According to HSE06, Nb6PdRh [Pm-3] (remark: doubtful: it includes the strain energy of another functional's geometry) has a formation energy from the elements of -0.3 eV/atom.

According to SevenNet-0 (machine-learned potential), Pu4YCo3 [I4/mcm] (remark: doubtful: it relaxed to a cell whose proportions differ from the given one's by over 8%) has a formation energy from the elements of 0.1 eV/atom.

At the r2SCAN+D3(BJ) level, NbOFBr2 [C2] shows a formation energy from the elements of -2.2 eV/atom.

At the r²SCAN level, SrAl3 [Cmcm] shows a formation energy from the elements of -0.3 eV/atom.